With HISS, we obtain for Nb4Co3IrPb4 [P-43m] a unit-cell volume (Z = 1) of 219.5 Å³.
With DFT (r2SCAN), we obtain for La$_{2}$Au$_{2}$Al [Immm, No. 71] a unit-cell volume of 252.3 Å³ and a number of atoms in the cell of 10.